Simulation summary

1. SiGe7 in I-42m: GFN1-xTB (tight binding) cell volume V (16 atoms) 384.7 Å³, volume per atom 24.04 Å³
2. WNi2Os3 in Pm: DFT (PBE) unit cell volume (6 atoms) 80.70 Å³
3. Na2BaTiSe4 in I-42m: r2SCAN+rVV10 unit cell volume (16 atoms) 456.3 Å³
4. Ge2PbC3 in P3m1: r2SCAN+D3(BJ) unit-cell volume 86.66 Å³, number of atoms in the cell 6, volume per atom 14.44 Å³
5. TiRu5Al4 in P4/mmm: PET-MAD-S 1.6 (machine-learned potential) unit cell volume 135.1 Å³, number of formula units Z 1, volume per atom 13.51 Å³
6. UIr2Si2 in I4/mmm: DFT (PBEsol) cell volume V (10 atoms) 159.2 Å³
7. In2GaAlSe4 in C2: DFT-LDA unit cell volume (16 atoms) 412.0 Å³
8. RbCuSeTe2 in C2/c: r2SCAN meta-GGA cell volume V (Z = 4) 606.2 Å³
9. In6S7 in P2_1/m: r2SCAN+D3 unit-cell volume (Z = 2) 595.1 Å³, volume per atom 22.89 Å³
10. Mg3N2 in Pbcn: r2SCAN meta-GGA unit cell volume (20 atoms) 232.4 Å³
11. La2Np3O8Se in P-3m1: r2SCAN+U volume of the conventional unit cell 222.7 Å³, number of atoms in the cell 14
12. Bi4Te3 in C2/m: PBE+D3(BJ) unit cell volume (14 atoms) 474.4 Å³
13. CdSiSe2 in P-6m2: rev-vdW-DF2 unit-cell volume 210.1 Å³, number of atoms in the cell 8, volume per atom 26.26 Å³
14. Ga4AlAs5 in Cm: GFN1-xTB (tight binding) unit cell volume 470.9 Å³, number of atoms in the cell 20
15. CaAl2O4 in P2_1/c: r2SCAN meta-GGA volume of the unit cell 698.9 Å³, number of formula units Z 8, volume per atom 12.48 Å³
16. Ba3Lu2IrO9 in P-3m1: r2SCAN meta-GGA volume of the conventional unit cell 222.9 Å³, number of atoms in the cell 15